Calculated properties

Q: What does r²SCAN give for Sc6FeGa2 [P-62m]?
A: The scandium 3d density of states at the Fermi energy per eV per scandium atom is 0.61, the iron 3d density of states at the Fermi energy per eV per iron atom is 0.36, the gallium 4s density of states at the Fermi energy per eV per gallium atom is 0.014 and the gallium 4p density of states at the Fermi energy per eV per gallium atom is 0.32.

Q: What does GW (G0W0 from r2SCAN) give for Mg6MnO8 [Fm-3m]?
A: The calculated electronic band gap is 5.31 eV.

Q: What does r²SCAN give for the (1 1 0) surface plane of tetragonal SrZrO3 (terminated by Sr2O2 over O, from the bulk band edges)?
A: The surface electron affinity (EA) is 0.38 eV.

Task: estimate the r²SCAN result for ScGaMoO6 (scandium gallium molybdenum oxide) [P42nm].
Answer: maximum Pockels coefficient r_max 8.98 pm/V, largest EO figure of merit n³r 130 pm/V and largest n³r divided by the dielectric constant along the field 4.39 pm/V

Task: estimate the r2SCAN + spin-orbit coupling result for NiRhS4 [P21/c].
Answer: m_orb(Ni) for M ∥ b 0.055 μB

Task: estimate the LDA result for ZnHgSe2 [P3m1].
Answer: lowest zone-center optical phonon frequency (negative if imaginary) 19.57 cm-1

Task: estimate the r2SCAN + spin-orbit coupling result for conduction electrons in SrBAsO5 [P3121].
Answer: Seebeck coefficient S at T = 900 K and doping concentration 1e+18 cm⁻³ -557 μV K⁻¹, Seebeck coefficient S at T = 900 K and doping concentration 1e+19 cm⁻³ -360 μV K⁻¹ and Seebeck coefficient S at T = 900 K and doping concentration 1e+20 cm⁻³ -175 μV K⁻¹

Task: estimate the LDA result for ZrTaSi2Te2 [Imma].
Answer: density of states within about 0.4 eV of the Fermi energy 0.347 states/eV per atom

Task: estimate the r²SCAN result for Li3Pt2As (lithium platinum arsenide) [I41/amd].
Answer: Drude plasma frequency 3.92 eV, rms electron group velocity at EF 5.73 ×10⁵ m/s, resistivity–mean free path product (ρλ) 19.6 ×10⁻¹⁶ Ω m², smallest principal plasma frequency 3.26 eV, Drude plasma energy (maximum over directions) 4.21 eV and resistivity–mean free path product along the best axis 16.7 ×10⁻¹⁶ Ω m²

Q: What does r²SCAN give for the (1 1 0) surface plane of Sr2La2O5 (strontium lanthanum oxide) [Cmce]?
A: The surface energy σ is 0.92 J/m².

Q: What does r2SCAN+U give for BaW2O6 (barium tungsten oxide) [C2/m]?
A: The volume magnetization μ0M is 0.17 T.

Task: estimate the HSE result for PbY2CdO6 (lead yttrium cadmium oxide) [R3].
Answer: calculated direct band gap 2.82 eV, bandgap calculated with spin–orbit coupling (SOC) 2.81 eV and calculated SOC-corrected minimum direct gap 2.81 eV

Q: What does r²SCAN give for YAlGeO5 [Pbam]?
A: The B/G is 1.84, the P-wave velocity VP is 8.05 km s⁻¹, the transverse acoustic velocity is 4.52 km s⁻¹, the average acoustic velocity is 5.03 km s⁻¹, the ΘD is 682 K and the lower limit of lattice thermal conductivity is 2.0 W m-1 K-1.

Task: estimate the r²SCAN result for HfCr2 [P63/mmc].
Answer: total DOS at the Fermi energy calculated with SOC 0.59 per eV per atom and cohesive energy per atom with spin-orbit coupling (SOC) 4.23 eV per atom

Q: What does PET-OMat-S (machine-learned potential) give for ScAgCu4 [F-43m]?
A: The longitudinal acoustic velocity (polycrystalline average) is 4.536 km s⁻¹, the transverse sound velocity vt of the polycrystalline aggregate is 2.277 km s⁻¹ and the Debye temperature (elastic) is 314.1 K.

Q: What does r2SCAN+rVV10 give for NbP(001) deposited on Ti9Se2(010)?
A: The minimum distance across the interface d_min is 2.53 Å.

Q: What does r²SCAN give for Ca2Mn2C3 (calcium manganese carbide) [C2/m]?
A: The G-modulus is 43 GPa and the modulus of elasticity in tension is 112 GPa.

Q: What does r2SCAN on a learned potential's paths give for Se migration by the interstitial mechanism in Pd5InSe [P4/mmm] (path: the easiest)?
A: The migration energy barrier is 1.40 eV.

Q: What does HSEsol give for Fe3CoMn2 [C2/m]?
A: The total magnetic moment per atom is 2.89 μB per atom.

Q: What does r2SCAN+rVV10 with HSE06 band edges give for MgWO4(110) deposited on Lu2Sn2O7(110)?
A: The valence band offset of the film with respect to the substrate is -0.31 eV and the conduction band offset of the film with respect to the substrate is 0.05 eV.

Q: What does r2SCAN+rVV10 give for C13H9BrF3N [P21/m]?
A: The minimum carbon–hydrogen bond distance d_min is 1.08 Å, the minimum carbon–nitrogen bond distance d_min is 1.31 Å, the minimum carbon–fluorine bond distance d_min is 1.34 Å, the NN C–C separation is 1.37 Å and the minimum carbon–bromine bond distance d_min is 1.89 Å.

Task: estimate the r2SCAN+U shifted to the HSE06 gap result for PbInMoF6 (lead indium molybdenum fluoride) [P-31c].
Answer: index of refraction at 589 nm for light polarized perpendicular to the c-axis 1.89 and c-axis refractive index at 589 nm 1.87

Task: estimate the r²SCAN result for Rb2CaThO4 [P2/m].
Answer: O 2p orbital occupancy per atom 5.0 and mean energy of the filled oxygen 2p states measured from the valence band edge -1.46 eV

Q: What does r²SCAN give for triclinic Mg2V2O7?
A: The valence-band separation Ev1 − Ev2 is 0.01 eV.

Task: estimate the r²SCAN result for Mg_Zn (next to 3 Pt and 5 Zn) in Ca3Pt4Zn7 intermetallic [P-1] (sublattice concentration 1/14).
Answer: density of states within about 0.4 eV of the Fermi energy 0.365 states/eV per atom

Task: estimate the r²SCAN result for BaAu2O2 [I41/amd].
Answer: energy above the convex hull 77 meV per atom, energy of cohesion 4.18 eV per atom, ρ 9.77 g/cc and formation enthalpy with spin-orbit coupling -1.263 eV per atom

Q: What does r2SCAN+U give for Sr2MnTiO6 (strontium manganese titanium oxide) [P4/mmm]?
A: The electron DOS effective mass is 0.88 m_0, the effective density of states in the conduction band at 300 K is 2.1e+19 cm^-3, the energy offset of the next same-spin conduction band is 0.50 eV, the mh* is 1.9 m_0, the density of states effective mass of holes is 5.2 m_0 and the valence-band effective DOS at 300 K is 2.9e+20 cm^-3.

Q: What does r2SCAN+U give for FeAu3O6 (iron gold oxide) [C2/m]?
A: The hole effective mass along the b axis is 2.5 m_0, the hole eff. mass (4° from bc-plane normal) is 2.5 m_0 and the hole effective mass at 4 degrees from the crystallographic c direction is 3.7 m_0.

Task: estimate the r²SCAN result for Ta4C2SbP [P-6m2].
Answer: bare Drude plasma energy 4.76 eV, smallest principal Drude plasma energy ħω_p 4.63 eV, lowest plasmon energy ħω_pl 21.51 eV, opaque-surface solar absorptance α_sol 42 %, daylight transmission at 10 nm thickness 20 % and hyperbolic spectral bandwidth Δ(ħω) 0.00 eV

Task: estimate the r²SCAN result for CmSiS3 [P21/c].
Answer: Si-site Vzz -3.43 ×10²¹ V/m² and asymmetry parameter of the electric field gradient at Si 0.37

Task: estimate the HSE06 + spin-orbit coupling result for AlAs0.5625P0.4375/Al0.9375Ga0.0625As0.9375P0.0625 on GaAs(001).
Answer: conduction band offset of the second layer with respect to the first layer 0.232 eV, valence band offset of the first layer with respect to the second layer -0.163 eV, calculated energy gap of the first layer 1.91 eV and calculated energy gap of the second layer 1.98 eV

Q: What does HSE give for Ga3AlNAs3 [Pm] ((001) biaxial strain, ε = +0.5%)?
A: The volume per atom is 19.3 Å^3/atom.